Calculated properties

ZnSc2GeN4 in Pm
functional: r2SCAN meta-GGA
volume of the unit cell: 103.8 Å³
number of atoms in the cell: 8

AgNi(SO4)2 in P-1
functional: r2SCAN+U
volume of the unit cell (12 atoms): 145.4 Å³

Zn2MoO4(TeO3) in P21
functional: DFT (PBEsol)
volume of the unit cell (22 atoms): 310.9 Å³

HgF2·H2O in P4/nmm
functional: r2SCAN+rVV10
volume of the unit cell (24 atoms): 240.5 Å³

Ti2W3 in R-3m
functional: EAM (force field)
volume of the unit cell (hexagonal axes, Z = 3): 251.2 Å³

zirconium(IV) silicate in Cmmm
functional: DFT (PBEsol)
volume of the unit cell: 123.5 Å³
number of atoms in the cell: 12
volume per atom: 10.29 Å³

ThCoSi3 in I4mm
functional: DFT (PBEsol)
volume of the unit cell: 160.3 Å³
number of atoms in the cell: 10
volume per atom: 16.03 Å³

Y2In2S in R-3m
functional: r2SCAN meta-GGA
volume of the unit cell (hexagonal axes, Z = 3): 398.1 Å³

RbBeBr2Cl in Cmc21
functional: PET-OMat-S (machine-learned potential)
remark: doubtful: it relaxed to a cell whose proportions differ from the given one's by over 8%
volume of the unit cell (20 atoms): 674.9 Å³

Li12Pa3WSe16 in P1
functional: r2SCAN meta-GGA
volume of the unit cell (Z = 1): 690.2 Å³

In4GaP3Sb2 in Imm2
functional: DFT (PBEsol)
volume of the unit cell (20 atoms): 553.5 Å³

RaPb3Br8 in Pm-3m
functional: r2SCAN+rVV10
volume of the unit cell: 413.4 Å³
number of atoms in the cell: 12

CaZn2O3 in Immm
functional: PBEsol+D3
volume of the unit cell: 134.6 Å³
number of formula units Z: 2

Ba2CoO3 in Immm
functional: r2SCAN meta-GGA
volume of the unit cell (12 atoms): 201.8 Å³

Y6ScBN8 in P2/m
functional: PET-OMAD-S (machine-learned potential)
volume of the unit cell: 207.5 Å³
number of atoms in the cell: 16

WO3 in P21/c
functional: PET-OMAD-S (machine-learned potential)
volume of the unit cell (16 atoms): 218.8 Å³
volume per atom: 13.68 Å³